Calculated properties

Formula  Space group  Case  Theory  Near-Fermi-level density of states (DOS, window half-width ≈ 0.2 eV) [states/eV per atom]
TiNiSi4  P4/mmm  +1.6% (100) biaxial strain  WC  0.363